DFT results

* SRO [I4/mcm, no. 140]: PBEsol cell volume V (20 atoms) 238.3 Å³, volume per atom 11.92 Å³